Computed values

With HSE06, we obtain for a defect pair of Ta substituting for Hf and La substituting for Hf (Ta<sub>Hf</sub>–La<sub>Hf</sub>) in monoclinic hafnium dioxide (remark: the host may rearrange around La_Hf–Ta_Hf(+2); the host may rearrange around La_Hf(+1)) a binding energy of the complex ((La<sub>Hf</sub>–Ta<sub>Hf</sub>)<sup>+2</sup> from La<sub>Hf</sub><sup>+1</sup> + Ta<sub>Hf</sub><sup>+1</sup>, energy cost of separating the pair) of 0.07 eV.